First-principles data

formula & symmetry & case & functional & result \\
\hline
Hf2Ba3Se7 & Cmmm & - & r2SCAN+rVV10 & CB effective mass mn* within the layers 0.17 mₑ; m*_DOS (electrons) 0.64 mₑ; NC (300 K) 1.3e+19 per cm³; ΔE to next CB 0.04 eV; effective mass of holes 1.4 mₑ; in-plane hole effective mass m*h,∥ 1.5 mₑ \\
NiAg2Rb3Cl8 & P-3m1 & - & r2SCAN+U+rVV10 & magnetic moment per atom 0.07 μB per atom \\
Ag3RhSc4 & P4/mmm & - & DFT (r2SCAN) & real part of the relative permittivity at 633 nm -2.5; ε2 at 633 nm 6.8 \\
Zn5Pt & Cmmm & - & DFT (r2SCAN) & plasma energy 7.68 eV; vF,rms 11.5 ×10⁵ m/s; ρ0λ product 10.1 ×10⁻¹⁶ Ω m²; lowest Drude plasma frequency 7.31 eV; maximum plasma energy ħω_p 8.23 eV; ρλ product along the best axis 9.43 ×10⁻¹⁶ Ω m² \\
Ru3FeSc2 & R-3m & - & r2SCAN with spin–orbit coupling & orbital magnetic moment of scandium with spins along c -0.006 μB; orbital magnetic moment of iron with spins along c 0.047 μB; orbital magnetic moment of ruthenium with spins along c 0.011 μB; μ_orb of Sc (spins ∥ a) -0.003 μB; μ_orb of Fe (spins ∥ a) 0.057 μB; μ_orb of Ru (spins ∥ a) 0.009 μB \\
MgICl & C2/m & - & r2SCAN+rVV10 & CBM effective mass 0.54 mₑ \\
In3Se2S & P3m1 & at 3 GPa & rev-vdW-DF2 & average volume per atom 26.4 Å³/atom \\
Rh4HfY3 & P4/mmm & - & DFT (r2SCAN) & imaginary part of the dielectric constant due to interband transitions at 3 eV 8.9; imaginary part of the dielectric constant due to interband transitions at 5 eV 9.8 \\